Formula	Symmetry	Case	Functional	Volume [Å³ per atom]
Ag5In2Cl12	C2/m	-	r2SCAN	25
Mn3Se4	P63/m	spins ferromagnetic	r2SCAN	24